CaNiSbH (Pnma) / r²SCAN (remark: the magnetic order is undecided) / maximum on-site magnetic moment 0.12 μ_B / saturation magnetisation μ_0M_s 0.03 T / magnitude of the spin polarization at the Fermi level 54 % / energy by which FM order is favored over the best competing order 3 meV per magnetic atom
Gd6ReC3 (C2/m) / r²SCAN / maximum on-site magnetic moment 6.99 μ_B / saturation magnetisation μ_0M_s 2.20 T / magnitude of the spin polarization at the Fermi level 77 %
VCo2Zn (Fm-3m) / r²SCAN / maximum on-site magnetic moment 1.35 μ_B / saturation magnetisation μ_0M_s 0.00 T / magnitude of the spin polarization at the Fermi level 0.0 % / energy by which FM order is favored over the best competing order -86.8 meV per magnetic atom
K4TiRuO6 (Amm2) / r²SCAN / maximum on-site magnetic moment 0.93 μ_B / saturation magnetisation μ_0M_s 0.00 T / energy by which FM order is favored over the best competing order -13 meV per magnetic atom
GdPd2Si2 (I4/mmm) / r²SCAN / maximum on-site magnetic moment 7.11 μ_B / saturation magnetisation μ_0M_s 0.00 T / magnitude of the spin polarization at the Fermi level 0.0 % / energy by which FM order is favored over the best competing order -12 meV per magnetic atom
Ba3BeMn2O6 (C2) / r²SCAN / maximum on-site magnetic moment 3.63 μ_B / saturation magnetisation μ_0M_s 0.00 T / energy by which FM order is favored over the best competing order -81 meV per magnetic atom
Li3BaZn2 (P-3m1) / r²SCAN / maximum on-site magnetic moment 0.12 μ_B / saturation magnetisation μ_0M_s 0.04 T / magnitude of the spin polarization at the Fermi level 11 %
GdMn2 (Fd-3m) / r2SCAN+rVV10 / maximum on-site magnetic moment 7.24 μ_B / saturation magnetisation μ_0M_s 0.00 T / magnitude of the spin polarization at the Fermi level 0.0 % / energy by which FM order is favored over the best competing order -294 meV per magnetic atom [measured: saturation magnetisation 0.2 T (MgCu2 type, 0 K)]
Mn2VMoO6 (P1) / r2SCAN+U / maximum on-site magnetic moment 4.14 μ_B / saturation magnetisation μ_0M_s 0.75 T / energy by which FM order is favored over the best competing order -20 meV per magnetic atom
Na2Fe3O8 (C2/m) / r²SCAN / maximum on-site magnetic moment 2.30 μ_B / saturation magnetisation μ_0M_s 0.16 T / energy by which FM order is favored over the best competing order -38 meV per magnetic atom
CsLaMn4N4 (P4/mmm) / r²SCAN / maximum on-site magnetic moment 3.08 μ_B / saturation magnetisation μ_0M_s 0.00 T / magnitude of the spin polarization at the Fermi level 0.0 % / energy by which FM order is favored over the best competing order -488 meV per magnetic atom
CsCuF4 (P4/mmm) / r2SCAN+rVV10 / maximum on-site magnetic moment 1.06 μ_B / saturation magnetisation μ_0M_s 0.00 T / energy by which FM order is favored over the best competing order -268.8 meV per magnetic atom
Ba2UTiO6 (Immm) / r2SCAN+U (remark: the magnetic order is undecided) / maximum on-site magnetic moment 0.94 μ_B / saturation magnetisation μ_0M_s 0.16 T / energy by which FM order is favored over the best competing order 1 meV per magnetic atom
CoMo3N4 (P-3m1) / GGA-PBE / maximum on-site magnetic moment 1.73 μ_B / saturation magnetisation μ_0M_s 0.00 T / magnitude of the spin polarization at the Fermi level 0.0 % / energy by which FM order is favored over the best competing order -59 meV per magnetic atom
UTa2WC4 (P6_3/mmc) / r²SCAN (remark: the magnetic order is undecided) / maximum on-site magnetic moment 0.94 μ_B / saturation magnetisation μ_0M_s 0.00 T / magnitude of the spin polarization at the Fermi level 0.0 % / energy by which FM order is favored over the best competing order -1 meV per magnetic atom
Lu2CoMoO6 (P2_1/m) / r2SCAN+U / maximum on-site magnetic moment 2.59 μ_B / saturation magnetisation μ_0M_s 0.00 T / energy by which FM order is favored over the best competing order -20 meV per magnetic atom